Simulation summary

| Formula | Space group | Case | Functional | Remark | Result |
|---|---|---|---|---|---|
| calcium boride (CaB4) | P4/mbm, #127 | (110)-oriented surface | LDA | - | surface energy per unit area 2.44 J/m^2 |
| ErPt intermetallic | Pnma, #62 | - | r2SCAN | - | electronic density of states at the Fermi level N(E_F) 0.52 per eV per atom |
| TiS2O6 | P-3m1, #164 | at the lattice parameters of ZrS2O6 | rev-vdW-DF2 | - | E_onset (α = 10 μm⁻¹) 2.502 eV; reflectivity R(λ = 589 nm) 20.82 %; RI at 589 nm 2.674; 589 nm extinction coefficient 0.094; RI at 193 nm 1.524; 193 nm extinction coefficient 0.600 |
| Sr2GaGeP | P2_1/m, #11 | - | r²SCAN+rVV10 | - | centroid of the occupied Ge 4p PDOS (E_VBM = 0) -1.76 eV; 3p orbital population per P atom (occupied states) 4.6; centroid of the occupied P 3p PDOS (E_VBM = 0) -2.17 eV |
| InP(110) covered by CuInSe2(110) | - | - | r²SCAN+rVV10 | this method missed its lab check | conduction band offset E_c(film) − E_c(substrate) -0.49 eV |
| zero-dimensional perovskite Cs4SnBr6 | - | - | r²SCAN+rVV10 | - | ab-plane effective electron mass 1.3 m0; electron effective mass along c 1.5 m0 |
| La3In3AlGe2 | P-62m | - | r2SCAN | - | average La Bader charge 1.31 e; average In Bader charge -0.43 e; average Al Bader charge 0.01 e; average Ge Bader charge -1.32 e |
| lithium palladium telluride (Li3PdTe2) | Immm, #71 | - | r2SCAN | - | net magnetization 0.00 μB/atom |
| rubidium yttrium neptunium selenide (Rb3YNp2Se6) | C2/m, #12 | - | r²SCAN+rVV10 | - | energy above the hull (EAH) 1 meV atom⁻¹; cohesive energy E_c 4.62 eV atom⁻¹; density ρ 5.69 g cm⁻³ |
| scandium titanium vanadium carbide (Sc9Ti2V2C11) | P-1, #2 | - | a learned potential, on a structure that the potential relaxed and DFT didn't | - | volume after relaxation with a machine-learning interatomic potential instead of DFT 12.80 Å3/atom; formation energy from a machine-learning potential on its own relaxed structure without DFT relaxation -0.586 eV atom⁻¹; energy relative to competing phases from a machine-learning potential, on a geometry optimized with the potential but not with DFT 89 meV atom⁻¹ |
| gallium aluminum fluoride (GaAlF6) | R-3, #148 | absolute temperature 600 K | r2SCAN | - | median mean free path Λ of thermal energy carriers 9.7 nm; thermal-conductivity-weighted median phonon group velocity 3.3 km/s; median lifetime of heat-carrying phonons 2.6 ps |
| scandium zirconium telluride (ScZr4Te8) | R-3m, #166 | - | r²SCAN+rVV10 | - | real part of the dielectric function at 633 nm 1.1; imaginary permittivity ε″ at 633 nm 7.6 |
| potassium copper palladium chloride (K2Cu2PdCl6) | C2/m, #12 | - | r²SCAN+rVV10 | - | energy above the hull (EAH) 33 meV atom⁻¹; cohesive energy E_c 3.30 eV atom⁻¹; density ρ 3.36 g cm⁻³ |
| epsilon-Ag3Sn (100) surface | - | outermost layer Ag3Sn, subsurface Ag3Sn | r2SCAN | - | isotropic part of the surface stress tensor (positive for tension) 2.7 N/m |
| LuWO4Cl | P-1, #2 | absolute temperature 600 K | r2SCAN | - | phonon frequency below which 50% of the heat is carried for a grain size of 100 nm 48 cm^-1; phonon frequency below which 90% of the heat is carried for a grain size of 100 nm 304 cm^-1 |
| cesium molybdenum selenide (CsMo6Se7) | R-3, #148 | - | r2SCAN | - | second-order elastic constant C11 36.8 GPa; second-order elastic constant C12 25.4 GPa; second-order elastic constant C13 25.7 GPa; second-order elastic constant C33 109 GPa; second-order elastic constant C44 20.1 GPa |